Within MACE-MPA-0 (machine-learned potential), Co3Ni2O8 [C2/m] is found to have a volume of the conventional unit cell of 250.2 Å³, a number of formula units Z of 2 and a volume per atom of 9.624 Å³.
Pd2Si [P-62m] was studied in SCAN, where its volume of the unit cell equals 124.6 Å³ and its number of formula units Z equals 3.
Within HSE06+D3, Pd4Te3I4 [P-1] is found to have a conventional cell volume of 624.8 Å³ and a number of formula units Z of 2.
Within r2SCAN+U, Hf2TiO5 [Pbca] is found to have a volume of the conventional unit cell of 768.0 Å³, a number of atoms in the cell of 64 and a volume per atom of 12.00 Å³.
Within r2SCAN+D4, anorpiment (arsenic trisulfide) is found to have a conventional cell volume of 499.4 Å³ and a number of atoms in the cell of 20.
TiMo5 [P2/m] was studied in HSE03, where its unit cell volume equals 92.35 Å³ and its number of formula units Z equals 1.
SrAsPN4 [Cc] was studied in r2SCAN meta-GGA, where its unit cell volume equals 373.6 Å³, its number of atoms in the cell equals 28 and its volume per atom equals 13.34 Å³.
anticotunnite magnesium germanide was studied in r2SCAN meta-GGA, where its unit cell volume (12 atoms) equals 237.9 Å³.
Within SevenNet-l3i5 (machine-learned potential), NaReO4 (sodium perrhenate) [I41/a] is found to have a cell volume V of 357.6 Å³ and a number of formula units Z of 4.
Within r2SCAN meta-GGA, MgMo2O4 [I-4m2] is found to have a unit-cell volume of 298.8 Å³ and a number of atoms in the cell of 28.
SrCaIr2O6 [C2/m] was studied in r2SCAN meta-GGA, where its volume of the conventional unit cell equals 472.2 Å³ and its number of formula units Z equals 4.
Within PET-OMAD-S (machine-learned potential), Ag2InSnSb2 [Cm] is found to have a volume of the unit cell of 274.6 Å³, a number of atoms in the cell of 12 and a volume per atom of 22.89 Å³.
Within r2SCAN meta-GGA, MgAs2O4 [P42/mbc] is found to have a unit-cell volume of 392.0 Å³, a number of formula units Z of 4 and a volume per atom of 14.00 Å³.
Within r2SCAN meta-GGA, TaCo3 [R-3m] is found to have a volume of the unit cell (hexagonal axes, 36 atoms) of 420.1 Å³.
Mg2ZnSTe2 [P3m1] was studied in DFT (PBE), where its unit-cell volume equals 175.3 Å³ and its number of atoms in the cell equals 6.
Mn2Ga5 [P4/mbm] was studied in r2SCAN meta-GGA (remark: doubtful), where its volume of the conventional unit cell equals 208.5 Å³ and its number of atoms in the cell equals 14.